Calculated properties

Ga4NP3 (P3m1) by DFT-PBEsol => lowest optical phonon at the zone centre (negative if imaginary) 62.62 cm⁻¹